Simulation summary

PBEsol gives Al2In3BP6 (P3m1) a conventional cell volume (12 atoms) of 256.5 Å³.
MACE-MPA-0+D3(BJ) (machine-learned potential) predicts that ScLu3S3O4 (Amm2) has a conventional cell volume of 333.4 Å³, a number of formula units Z of 2 and a volume per atom of 15.15 Å³.
PBEsol predicts that Cu2AgI4 (P-42m) has a conventional cell volume (7 atoms) of 217.8 Å³.
r2SCAN gives BePbF4 (I41/amd) a conventional cell volume (Z = 4) of 345.1 Å³.
HISS predicts that ordered Mg0.5Zn0.5Se (R-3m) has a conventional cell volume (hexagonal axes) of 234.6 Å³ and a number of atoms in the cell of 12.
HSE06+D3 predicts that CdCuAgSiS4 (I-4) has a conventional cell volume (Z = 2) of 319.4 Å³ and a volume per atom of 19.96 Å³.
GFN1-xTB (tight binding) predicts that Ge5Si2C (P3m1) has a conventional cell volume of 167.3 Å³, a number of atoms in the cell of 8 and a volume per atom of 20.91 Å³.
PBEsol gives InAg5 (P-62m) a conventional cell volume of 104.0 Å³ and a number of formula units Z of 1.
PBEsol gives Nb3As (Pm-3n) a conventional cell volume of 131.3 Å³ and a number of formula units Z of 2.
PBE+D4 gives SrI2 (Pnma) a conventional cell volume of 504.0 Å³ and a number of formula units Z of 4.
r²SCANh predicts that GdPt (Pnma) has a conventional cell volume (Z = 4) of 180.7 Å³.
r2SCAN gives InKH3 (Pm-3m) a conventional cell volume (Z = 1) of 75.00 Å³.
r2SCAN gives Ti3C2H (P-3m1) a conventional cell volume (Z = 1) of 60.30 Å³.
optB86b-vdW predicts that TaI5 (P63/mmc) has a conventional cell volume of 561.7 Å³ and a number of formula units Z of 2.
r²SCAN+rVV10 predicts that InTe (P63/mmc) has a conventional cell volume of 119.8 Å³ and a number of atoms in the cell of 4.
rVV10 gives SeO2 (P42/mbc) a conventional cell volume of 364.1 Å³, a number of formula units Z of 8 and a volume per atom of 15.17 Å³.
r²SCAN+D4 gives hP12-WB2 a conventional cell volume (Z = 4) of 108.8 Å³.
r2SCAN predicts that Rh3GdB2 (P6/mmm) has a conventional cell volume of 78.90 Å³, a number of atoms in the cell of 6 and a volume per atom of 13.15 Å³.
MACE-MPA-0 (machine-learned potential) predicts that RuMo (Pmmn) has a conventional cell volume of 59.18 Å³, a number of formula units Z of 2 and a volume per atom of 14.79 Å³.
r2SCAN predicts that VLiSe2 (R3m) has a conventional cell volume (hexagonal axes, 12 atoms) of 203.5 Å³.
PET-OMAD-S (machine-learned potential) gives Cd2Hg2SeTe3 (R3m) a conventional cell volume (hexagonal axes) of 788.6 Å³ and a number of atoms in the cell of 24.
PBEsol gives MoTi3C3 (Cmcm) a conventional cell volume (28 atoms) of 308.0 Å³ and a volume per atom of 11.00 Å³.
OFR2 predicts that chalcopyrite CdGeP2 (I-42d) has a conventional cell volume of 355.4 Å³ and a number of atoms in the cell of 16.
r²SCAN+D3(BJ) gives Ge2Bi2TeSe5 (Cm) a conventional cell volume of 582.3 Å³ and a number of formula units Z of 2.
r²SCAN+rVV10 gives Al2ZnMn2P4 (P3m1) a conventional cell volume of 171.3 Å³ and a number of formula units Z of 1.
r2SCAN predicts that Cd3Zn3Ba5 (P-6m2) has a conventional cell volume of 372.5 Å³, a number of atoms in the cell of 11 and a volume per atom of 33.87 Å³.
revPBE predicts that TaTl3Se4 (I-43m) has a conventional cell volume (16 atoms) of 547.4 Å³.
r2SCAN gives K2Li3I5 (C2/m) a conventional cell volume of 698.5 Å³ and a number of formula units Z of 2.
r²SCAN+U predicts that Cu2(BO3)(NO3) (C2) has a conventional cell volume of 203.6 Å³ and a number of formula units Z of 2.
HSE06 predicts that Ga4BP4Sb (R3m) has a conventional cell volume (hexagonal axes, Z = 3) of 604.2 Å³ and a volume per atom of 20.14 Å³.
MACE-MPA-0+D3(BJ) (machine-learned potential) predicts that Rb3Ge3Br2ClI6 (Cm) has a conventional cell volume (30 atoms) of 1169 Å³.
r²SCAN+SOC gives C3Si (Pmma) a conventional cell volume (Z = 2) of 64.17 Å³.